DFT results

DFT-PBEsol gives triclinic Cu<sub>13</sub>Pd<sub>2</sub> (P-1) a θ<sub>D</sub> from elastic constants of 353.8 K.
r2SCAN with HSE06 band edges predicts that a missing F atom in monoclinic CsFO<sub>7</sub>P<sub>2</sub>Si (P2<sub>1</sub>) (in the growth regime where the defect forms most readily) has a formation energy (E<sub>F</sub> = E<sub>g</sub>/2) of 1.18 eV.
rVV10 predicts that triclinic C<sub>10</sub>H<sub>8</sub>Cl<sub>2</sub>F<sub>2</sub>N<sub>2</sub>Pt (P-1) (under 0.5 GPa) (remark: doubtful) has a harmonic mean of the directional hole effective masses of 8.427 m₀.
DFT-r2SCAN gives trigonal AlCaO<sub>6</sub>Te (P-31c) a magnitude of e²qQ/h at the O site of 5.17 MHz and a highest ν<sub>NQR</sub>(O) of 1.50 MHz.
DFT-r2SCAN predicts that trigonal barium cadmium niobate (P-3m1) has a hull distance of 0.0 meV atom⁻¹, an atomization energy per atom of 6.01 eV atom⁻¹ and a theoretical density of 6.49 g/cm^3.
rev-vdW-DF2 predicts that hexagonal AlC<sub>2</sub>TaTi<sub>2</sub> (P6<sub>3</sub>mc) has a density of states within about 0.4 eV of the Fermi energy of 0.335 states/eV per atom.
PET-OMat-S+D3(BJ) (machine-learned potential) predicts that monoclinic AlGaSb<sub>2</sub> (C2/m) has a lowest optical-branch frequency at the BZ center (negative for an imaginary mode) of 30.54 1/cm, a directionally averaged lattice thermal conductivity κ<sub>L</sub> at 300 K of 11.80 W m⁻¹ K⁻¹ and an orientation-averaged phonon thermal conductivity at 300 K for isotopically pure material of 11.97 W m⁻¹ K⁻¹.
DFT-r2SCAN gives monoclinic Al<sub>2</sub>Ni<sub>4</sub>Sc<sub>3</sub> (C2/m) a real part of the dielectric function at 633 nm of -1.2 and an optical dielectric constant (imaginary part, 633 nm) of 18.
PBEsol+DMFT predicts that monoclinic MnSiSn<sub>5</sub>V<sub>2</sub> (C2) has a maximum dynamically screened moment of a d shell in the paramagnetic state of 2.055 μB and a max. instantaneous d moment of 2.751 μB.
DFT-r2SCAN gives hexagonal B<sub>4</sub>HfV (P6/mmm) a reflectance at 450 nm of 46 %, a reflectance at 550 nm of 47 %, a reflectance at 633 nm of 55 % and a reflectance at 650 nm of 57 %.
r2SCAN+rVV10 gives monoclinic Cu<sub>2</sub>I<sub>4</sub>Sn (C2/m) a Bader partial charge averaged over Cu sites of 0.35 e, a Bader partial charge averaged over Sn sites of 0.95 e and a Bader partial charge averaged over I sites of -0.41 e.
r2SCAN+rVV10 predicts that Sb-121 Moessbauer spectrometry of trigonal Br<sub>6</sub>HgKSb (P312) has a Sb Mössbauer isomer shift with respect to InSb of -9.90 mm/s, a Sb Mössbauer quadrupole coupling constant e²qQ of -0.02 mm/s, a main component V<sub>zz</sub> of the EFG tensor at Sb of 0.041 ×10²¹ V/m² and a η<sub>Q</sub>(Sb) of 0.00.
DFT-r2SCAN predicts that orthorhombic Pt<sub>2</sub>YZn<sub>5</sub> (Immm) has an elastic constant C<sub>11</sub> of 110 GPa, an elastic constant C<sub>12</sub> of 79.1 GPa, an elastic constant C<sub>13</sub> of 96.4 GPa, an elastic constant C<sub>22</sub> of 135 GPa, an elastic constant C<sub>23</sub> of 91.8 GPa and an elastic constant C<sub>33</sub> of 177 GPa.
DFT-r2SCAN gives Ge hopping between interstitial positions in α-quartz silica (P3<sub>2</sub>21) (q = 0) (remark: r2SCAN's barrier changed by +0.38 eV from the smaller supercell to the larger, so it may not be converged in the cell's size; The lowest form's or the saddle's largest moves, in the smaller cell and then in HSE06, add up to over 0.8 Å, so HSE06's value is less sure) a migration barrier E<sub>m</sub> in the [0 0 1] direction of 1.06 eV and an upper-bound estimate of the three-dimensional migration energy barrier of 1.29 eV.
DFT-r2SCAN gives LaMg2GeN (Cmcm) a wavelength at the reflectance minimum of 420 nm and a reflectance at the local minimum of the reflection spectrum of 39 %.
DFT-HSE06 predicts that a Si-on-B substitution in beta-sodium borohydride (P4<sub>2</sub>/nmc) (remark: further charges may be stable) has a (+/−) charge transition level above the VBM of 5.20 eV and a (+/−) charge transition level below the CBM of 2.42 eV.
DFT-r2SCAN predicts that the (0 0 1) facet of orthorhombic AsDyTe (Pnma) (terminated by Dy over Te, from the bulk band edges) (remark: 4f levels left out) has a surface IP of 4.44 eV.
r2SCAN+rVV10 gives orthorhombic Br<sub>3</sub>Cl<sub>4</sub>Cs<sub>3</sub>Pb<sub>2</sub> (Immm) a ΔH<sub>f</sub> of -1.74 eV atom⁻¹.
DFT-PBEsol gives cubic Ba<sub>2</sub>P (Fm-3m) a V/N of 35.8 A^3/atom.
DFT-r2SCAN gives Zn2SiSe4 (I-42m) a V/N of 24.0 A^3/atom.
r2SCAN+rVV10 predicts that PtTe<sub>2</sub>/PdS<sub>2</sub> bilayer has an interlayer binding energy of 15.9 meV/Å², an interlayer separation of 3.37 Å and an interfacial dipole step ΔV of 0.00247 eV.
DFT-HSE06 predicts that rhombohedral NaO<sub>6</sub>Sc<sub>2</sub>U (R3) has a maximum absolute site-projected moment within U spheres of 0.88 μB.
DFT-r2SCAN predicts that monoclinic Cr<sub>2</sub>MnNa<sub>2</sub>Se<sub>6</sub> (C2/m) has a mean-field ordering temperature of 270 K, a paramagnetic Curie temperature θ<sub>p</sub> of 266 K and a total magnon bandwidth W<sub>mag</sub> of 79 meV.
r2SCAN+rVV10 predicts that rhombohedral Ca<sub>2</sub>Pt<sub>3</sub>O<sub>8</sub>(0001)/rhombohedral RbHoO<sub>2</sub>(0001) has an interface separation energy of 0.999 J m-2, a minimum interfacial distance of 2.31 Å and an interface dipole barrier of 3.26 eV.